* CuF [P3121]: r2SCAN unit cell volume (6 atoms) 72.90 Å³
* BaCO₃ [#160]: r2SCAN+rVV10 unit-cell volume (hexagonal axes) 216.2 Å³, number of atoms in the cell 15
* Sb₂SeTe₂ [#12]: rVV10 cell volume V 322.1 Å³, number of formula units Z 2
* ordered Sn₀.₅Si₀.₅ [#4]: GFN1-xTB (tight binding) (remark: doubtful: it relaxed to a cell whose proportions differ from the given one's by over 8%) cell volume V (12 atoms) 236.7 Å³